DFT results

[hybrid DFT (HSE06)] tetragonal MgMnSe2 in P-4m2: calculated band gap Eg = 3.5 eV